Computed values

compound & space group & theory & remark & result \\
\hline
tetragonal Zn2TeS & P-4m2, tetragonal & PBE+U+D3(BJ) & - & volume of the unit cell 94.95 Å³; number of atoms in the cell 4; volume per atom 23.74 Å³ \\
monoclinic KCrP2Se7 & C2, monoclinic & r²SCAN & - & cell volume 623.3 Å³; number of atoms in the cell 22; volume per atom 28.33 Å³ \\
CuAu-ordered Ga2PAs & - & LDA & - & unit-cell volume 83.67 Å³; number of atoms in the cell 4 \\
monoclinic SnSi6Ge7 & C2, monoclinic & PBEsol & - & unit cell volume (Z = 2) 619.4 Å³ \\
trigonal Sr2MgTe3 & P-3m1, trigonal & LDA & - & unit cell volume 188.2 Å³; number of atoms in the cell 6 \\
paraelectric lithium niobate & R-3c, rhombohedral & PET-OMat-S (machine-learned potential) & - & unit-cell volume (hexagonal axes, 30 atoms) 331.8 Å³; volume per atom 11.06 Å³ \\
monoclinic Li2CdGeSe2Te2 & C2, monoclinic & SevenNet-0 (machine-learned potential) & - & cell volume 453.1 Å³; number of formula units Z 2 \\
Cu2ZnI4 & I-42m & PET-MAD-S 1.6 (machine-learned potential) & - & volume of the conventional unit cell (Z = 2) 434.1 Å³ \\
orthorhombic YIrSb & Pnma, orthorhombic & r²SCAN & - & cell volume 254.5 Å³; number of atoms in the cell 12; volume per atom 21.21 Å³ \\
monoclinic PtAuSn6Bi2 & C2, monoclinic & MACE-MPA-0 (machine-learned potential) & - & unit-cell volume (20 atoms) 531.5 Å³ \\
rocksalt germanium selenide & Fm-3m, cubic & LDA & - & volume of the conventional unit cell 175.5 Å³; number of atoms in the cell 8 \\
Ba4Mg4Pb3Ge & I4mm & PBEsol & - & conventional cell volume 763.0 Å³; number of atoms in the cell 24; volume per atom 31.79 Å³ \\
zincblende zinc sulphide & - & Stillinger-Weber (force field) & - & unit cell volume 158.0 Å³; number of atoms in the cell 8; volume per atom 19.75 Å³ \\
monoclinic HfLi4Hg & C2/m, monoclinic & HISS & - & cell volume (Z = 2) 225.4 Å³; volume per atom 18.79 Å³ \\
tetragonal KMnBr2F & P4/mmm, tetragonal & r2SCAN+U+rVV10 & - & unit-cell volume 120.4 Å³; number of atoms in the cell 5 \\
monoclinic Ca3P14 & P21/c, monoclinic & r²SCAN & - & volume of the conventional unit cell 773.8 Å³; number of formula units Z 2 \\
monoclinic Ba2VSeS4 & C2/m, monoclinic & r2SCAN+rVV10 & - & volume of the unit cell 876.5 Å³; number of atoms in the cell 32 \\
orthorhombic CoPdAgIn & Pmmm, orthorhombic & optB88-vdW & doubtful: it relaxed to a cell whose proportions differ from the given one's by over 8% & unit cell volume (Z = 1) 64.11 Å³ \\
trigonal Hg4STe3 & P3m1, trigonal & PET-OMat-S (machine-learned potential) & - & unit-cell volume 275.3 Å³; number of formula units Z 1 \\
cubic potassium hexachlorotantalate(IV) & Fm-3m, cubic & PBEsol & - & unit-cell volume 925.8 Å³; number of atoms in the cell 36 \\
Ag2SnGeTe4 & Fmm2 & PBEsol & - & unit-cell volume 1003 Å³; number of atoms in the cell 32; volume per atom 31.34 Å³ \\
trigonal HgSiPH & P3m1, trigonal & LDA & - & unit cell volume (4 atoms) 76.97 Å³; volume per atom 19.24 Å³ \\
La2In2TeSe3 & Pm & TPSSh & - & cell volume V 220.0 Å³; number of formula units Z 1; volume per atom 27.50 Å³ \\
Ir2In2Al & C2/m & r²SCAN & - & cell volume 177.5 Å³; number of atoms in the cell 10 \\
tetragonal Ga2AlP3 & I-4m2, tetragonal & r2SCAN+D3(BJ) & - & volume of the conventional unit cell 243.9 Å³; number of atoms in the cell 12 \\
monoclinic InAlBP3 & Cm, monoclinic & r²SCAN & - & volume of the conventional unit cell 224.0 Å³; number of formula units Z 2 \\
Y5Zn2Se2 & Cmce & r²SCAN & - & unit cell volume (Z = 4) 875.2 Å³ \\
tetragonal Ba2InO3F & I4mm, tetragonal & r2SCAN+rVV10 & - & cell volume 237.9 Å³; number of atoms in the cell 14 \\
YTc2 & Fd-3m & r²SCAN & - & volume of the unit cell (Z = 8) 440.9 Å³; volume per atom 18.37 Å³ \\
tetragonal Cd4S3Se & P-4m2, tetragonal & PBEsol & - & cell volume V (8 atoms) 204.1 Å³ \\
tetragonal CdIn2GeN4 & I-42m, tetragonal & PBEsol & - & unit cell volume 228.0 Å³; number of formula units Z 2; volume per atom 14.25 Å³ \\
triclinic C12H12N2Te2 & P-1, triclinic & HSE06+D3 & - & unit-cell volume (Z = 1) 327.9 Å³; volume per atom 11.71 Å³ \\